Calculated properties

| Formula | Symmetry | Method | States at the Fermi level [per eV per atom] |
|---|---|---|---|
| LaOsGeSi | P2_1/m, #11 | r2SCAN meta-GGA | 0.37 |
| Zr3Ru2In | P4/mmm, #123 | r2SCAN meta-GGA | 0.42 |
| Ca2RuO4 | Cmce, #64 | r2SCAN meta-GGA | 0.18 |
| Ag2Zn4Ga5 | C2/m | r2SCAN meta-GGA | 0.27 |
| Nb6Mo5Ge | Immm, #71 | r2SCAN meta-GGA | 0.54 |
| MgIn12Sn3 | P4/mmm, #123 | r2SCAN meta-GGA | 0.44 |
| Ba7AuSb2O2 | I4/mmm | r2SCAN+rVV10 | 0.10 |
| WRhIr2 | Amm2, #38 | r2SCAN meta-GGA | 0.59 |